Formula	Space group	Functional	Free-carrier plasma frequency [eV]	Root-mean-square Fermi velocity [×10⁵ m/s]	Product of resistivity and mean free path [×10⁻¹⁶ Ω m²]	Minimum plasma energy ħω_p [eV]	Largest intraband plasma frequency [eV]	Product of resistivity and electron mean free path along the most favourable axis [×10⁻¹⁶ Ω m²]
Ba₂RhGa₂	C2/m	r²SCAN	2.67	3.60	26.1	1.71	3.63	14.3